According to r²SCAN, LaTaSn [P4/nmm] has a real relative permittivity (n² − k²) at 633 nm of 6.2 and an Im(ε) at 633 nm of 21.

At the r²SCAN level, YCuZn6 [R-3m] shows a (ρλ)_max (worst transport axis) of 24.1 ×10⁻¹⁶ Ω m².

According to r²SCAN, Sr2Rh5Ga4 [Fmmm] has a real relative permittivity (n² − k²) at 633 nm of -2.9 and an Im(ε) at 633 nm of 12.

According to r²SCAN, TiSb(PO4)3 [R3c] has a principal component of the electric field gradient at the titanium site of 0.82 ×10²¹ V/m², a (Vxx − Vyy)/Vzz at the Ti site of 0.00, a magnitude of the Ti quadrupole coupling constant of 4.90 MHz, a Ti NQR frequency ν_NQR (highest line) of 1.05 MHz, a principal component of the electric field gradient at the antimony site of 0.78 ×10²¹ V/m² and a (Vxx − Vyy)/Vzz at the Sb site of 0.00.

At the r²SCAN level, the (101) D022 TaAl3 surface [I4/mmm] (half a plane of Al termination above Al and Ta) shows a WF of 4.39 eV. In experiments on TaAl3 (phase not stated), the work function is 3 eV (1500 K, approximate).

At the r2SCAN+rVV10 with HSE06 band edges level, a gold(111) (Fm-3m) contact to bismuth tetratitanate (20-1) (C2/c), lattice match 2 (remark: this method failed a lab check: a barrier's change between two metals on one substrate) shows a barrier height ΦBn of 1.16 eV and a barrier height ΦBp of 2.40 eV.

At the AM05 level, HfZr2Rh6Ga3 [Immm] (remark: doubtful: it includes the strain energy of another functional's geometry) shows a mixing energy relative to HfRh2Ga and ZrRh2Ga in the I4/mmm structure of -0.206 meV atom⁻¹.

At the r²SCAN level, ZrV8W3 [P3m1] shows an abs. cross section per particle volume (small sphere in water, 400–700 nm) of 9.2 μm²/μm³ and an abs. cross section per particle volume (small sphere in water, 700–1350 nm) of 2.9 μm²/μm³.